First-principles data

According to r²SCAN+rVV10, BaRh2Sn (No. 166) has a cell volume (hexagonal axes, Z = 3) of 298.4 Å³.
According to DFT (PBEsol), LaZnSi (No. 194) has a unit-cell volume of 130.4 Å³ and a number of formula units Z of 2.
According to DFT (PBEsol), Zn4SSeTe2 (No. 12) has a cell volume of 315.8 Å³ and a number of formula units Z of 2.
At the r²SCAN+U level, NaMoF4 (P21/c) shows a cell volume of 168.5 Å³ and a number of formula units Z of 2.